DFT results

r2SCAN gives Rh$_8$PdPt$_2$ in #12 an absorption cross section per unit volume of a small sphere in water from 400 to 700 nm of 6.9 μm²/μm³ and an absorption cross section per unit volume of a small sphere in water from 700 to 1350 nm of 1.4 μm²/μm³.
HSE06 gives ZnGeTeO$_6$ in #150 a calculated lowest direct bandgap of 3.75 eV, a calculated E$_g$^SOC of 3.75 eV, a crystallographic density D$_x$ of 6.35 g/cc and an E$_{compound}$ − E$_{competing}$ phases of -4 meV/atom.
r2SCAN gives chromatite (calcium chromate) (T = 300 K) a phonon thermal conductivity along the a axis of 4.5 W/m·K, a lattice thermal conductivity along [010] of 4.5 W/m·K and a c-axis lattice thermal conductivity of 6.5 W/m·K.
r2SCAN predicts that MgZnAl in #62 has an unscreened Drude plasma frequency ħω_p of 5.95 eV, a lowest bare plasma energy over all polarisations of 4.48 eV, a lowest plasmon energy of 13.27 eV, a plasmonic quality factor −ε$_1$/ε$_2$ at 633 nm of 0.34, an opaque-surface solar absorptance α$_{sol}$ of 25 % and a visible light transmittance of a 10 nm film of 9 %.
r2SCAN predicts that Co5Ir4 in I4/mmm has a heat of formation of 0.07 eV/atom.
r2SCAN+U gives NaLiPu$_2$Br$_8$ in #10 an unsigned quadrupole coupling constant (QCC) of Li of 0.086 MHz and a highest NQR transition frequency for Li of 0.043 MHz.
r2SCAN gives an electron trapped by its own lattice distortion in Ag$_2$BeGeSe$_4$ in #82 (remark: no self-trapped carrier was found) a polaron self-trapping energy of 0.00 eV.
r2SCAN+rVV10 gives KNaPt(CN)$_4$·3H$_2$O in #9 a bulk modulus K of 27 GPa.
GFN1-xTB (tight binding) predicts that Ga$_6$As$_3$P$_2$Sb in #8 (+3% strain along the [001] axis, no transverse cell relaxation) has an E(ε) − E(0) of 8.293 meV/atom and a uniaxial normal stress (compression negative) of 3.311 GPa.
r2SCAN gives CaLa$_3$Rh$_8$ in #160 a magnetization M of 0.00 μB/atom.
r2SCAN predicts that AgCu2AsTe4 in I-42m (+1.6% biaxial strain in the (001) plane) has a strain component in the direction normal to (001) of -2.148 %.
r2SCAN gives Ti$_2$Se$_3$S in #166 a heat of formation of -1.33 eV/atom.
DD-RSH-CAM gives a N-on-O substitution (N$_\text{O}$) in BaBe$_2$Si$_2$O$_7$ in #31 (2a (0, 0.78, 0.41)) an ε(3+/2+) − E$_v$ of 1.52 eV, an E$_c$ − ε(3+/2+) of 8.35 eV, an ε(0/−) − E$_v$ of 4.32 eV and an E$_c$ − ε(0/−) of 5.55 eV.
r2SCAN predicts that the (101) face of CaIn in #139 (terminated by 2 In, with Ca beneath) has an outward shift δz of outer In atoms with respect to mid-slab of -0.25 Å.
r2SCAN predicts that K$_2$Ca$_3$Si$_3$O$_{10}$ in #15 has a distance to the convex hull of 0.0 meV/atom, a cohesion energy of 5.86 eV/atom and a crystallographic density D$_x$ of 3.10 g/cc.
r2SCAN predicts that Cu$_4$ScS$_4$ in #121 has a nearest-neighbour Cu–S distance of 2.27 Å and a nearest-neighbour Sc–S distance of 2.40 Å.
r2SCAN gives La4Pd7Au in P-1 an Au 5d electron count per atom (filled states) of 9.6 and a DOS-weighted average of E − E$_F$ over occupied Au 5d states of -5.11 eV.
PBEsol predicts that B$_2$NP in #115 (under 4 GPa) (remark: without LO-TO splitting) has a highest Γ-point phonon frequency of 926 cm-1.
r2SCAN predicts that AgZn$_3$GaS$_5$ in #1 has a bulk modulus K of 74 GPa.
PBEsol predicts that YHf$_4$Mn$_5$ in #123 has a reflectance at 589 nm of 51.56 %, a real part of the complex refractive index at 589 nm of 3.462, an extinction coefficient κ (λ = 589 nm) of 2.946, a real part of the complex refractive index at 193 nm of 1.362 and an extinction coefficient κ (λ = 193 nm) of 2.815.
r2SCAN gives Sr2Mg3ZnSn4 in P-4m2 a mean Bader effective charge Q$_B$ of Sr of 1.39 e, a mean Bader effective charge Q$_B$ of Mg of 1.45 e, a mean Bader effective charge Q$_B$ of Zn of -0.05 e and a mean Bader effective charge Q$_B$ of Sn of -1.77 e.
MGGAC predicts that Ba$_2$ScBiN$_6$ in #123 (uniaxial strain ∥ [110]: +0.8%) has a density of states within about 0.2 eV of the Fermi energy of 1.047 states/eV per atom.
r2SCAN shifted to the HSE06 gap predicts that Sm$_2$As$_4$O$_9$ in #2 (remark: 4f levels left out) has a direct absorption onset at α = 1 μm⁻¹ of 4.61 eV, a calculated optical absorption onset relative to E$_g$ of 0.14 eV, a direct absorption onset at α = 10 μm⁻¹ of 5.14 eV, a direct optical absorption coefficient α at λ = 589 nm of 0.00 per μm and an ideal solar cell efficiency η (thickness L = 0.5 μm, direct absorption) of 0.0 %.
r2SCAN gives MgIr$_2$Si$_2$ in #129 an elastic constant C$_{11}$ of 233 GPa, an elastic constant C$_{12}$ of 156 GPa, an elastic constant C$_{13}$ of 141 GPa, an elastic constant C$_{33}$ of 300 GPa, an elastic constant C$_{44}$ of 43.4 GPa and an elastic constant C$_{66}$ of 98.1 GPa.
r2SCAN with HSE06 band edges predicts that interstitial O (O$_\text{i}$) in tellurium dioxide (TeO$_2$) in #43 (Δμ at the growth limit of lowest defect ΔH$_f$) (remark: further charges may be stable) has a defect formation energy E^f for a mid-gap Fermi level of 1.99 eV.
HSE06 gives Ag$_2$NiCl$_4$ in #65 a calculated lowest direct bandgap of 3.04 eV.
r2SCAN gives the (001) face of Sc$_2$Nb$_3$Si$_4$ in #62 (terminated by half a layer of Nb, with 2 Si, Si, Si, Sc$_2$Nb$_2$, Sc$_2$Nb$_2$, Si, Si, 2 Si, 2 Nb and 2 Si beneath) an outward shift δz of outer Nb atoms with respect to mid-slab of -0.16 Å.
r2SCAN shifted to the HSE06 gap predicts that Na2Se2O7 in P-1 has a n (λ = 589 nm, E at 19° to a) of 1.68, a refractive index at 589 nm in a direction 28° from the b axis of 1.69 and a n(589 nm) nearly ⊥ ab of 1.70.
r2SCAN predicts that zirconia (ZrO$_2$) in #29 has a minimum optical phonon frequency ω$_{min}$ at the Γ point (imaginary modes negative) of 121.3 cm-1, an orientation-averaged phonon thermal conductivity at room temperature of 8.852 W/m·K and an average lattice thermal conductivity of the isotopically pure crystal at room temperature of 8.928 W/m·K. In experiments on ZrO2 (phase not stated), the thermal conductivity is 1.98 W/(m K) (ceramic).
r2SCAN+rVV10 gives RbLiNpS3 in Cmcm an electron DOS mass m$_{de}$ of 10 m0, a conduction band effective density of states N$_c$ at room temperature of 8.1e+20 cm^-3, an energy separation to the next conduction band of the same spin of 0.00 eV, a hole effective mass of 4.8 m0, a density of states effective mass of holes of 6.1 m0 and an effective density of states in the valence band at room temperature of 3.8e+20 cm^-3.
r2SCAN gives niobium phosphide (NbP) in #109 (T = 300 K) an ω at 50% κ$_{ph}$ accumulation of 107 cm-1 and an ω at 90% κ$_{ph}$ accumulation of 201 cm-1.
r2SCAN predicts that Y on Hf's site next to Y on Hf's site in monoclinic HfO2 in P21/c has a lowest total energy found for defects 4.54 Å apart minus that of the nearest pair in the -2 charge state of -0.06 eV.